{"formula": "TiPt2CoGe2", "sg": "P-6m2", "xc": "MS1", "remark": "another spin order may be lower", "net magnetic moment [μB per formula unit]": 2.0}
{"formula": "CsScSe2", "sg": "R3m", "xc": "r2SCAN", "total spin moment [μB/formula unit]": 0.00}
{"formula": "Lu3Pt4", "sg": "R-3", "xc": "r2SCAN", "total magnetic moment per formula unit [μB]": 0.00}
{"formula": "NbIrTiAl", "sg": "F-43m", "xc": "HISS", "remark": "not the ground state", "magnetic moment per formula unit [μB]": 3.0}